Crystal  Space group  Case  Method  Result
Sb<sub>4</sub>TeSe<sub>3</sub>Cl<sub>4</sub>  P3m1  -  DD-RSH-CAM  computed smallest direct gap 1.843 eV
LiScNiSi  F-43m  (001) biaxial strain, ε = -1.2%  HSE06  computed smallest direct gap 1.369 eV; energy relative to the unstrained cell 2.697 meV/atom; mean in-plane stress, positive in tension -2.798 GPa
MgHgTe<sub>2</sub>  P3m1  lattice parameters set to CdHgTe<sub>2</sub> values  HSE06  computed smallest direct gap 0.940 eV
Ag2ZnSiTe4  I-42m  -  HSE06  computed smallest direct gap 0.922 eV